Simulation summary

| crystal | symmetry | functional | calculated band gap [eV] |
|---|---|---|---|
| orthorhombic F2K5O4Sb | Amm2, #38 | hybrid DFT (HSE06) | 4.8 |
| orthorhombic RuSiTi | Ima2, #46 | DFT (r2SCAN) | 0.0 |
| rhombohedral InO6Sc3 | R3, #146 | DFT (PBEsol) | 3.9 |
| AuCu2In2 | I4mm | rMS-RPBEl | 0.0 |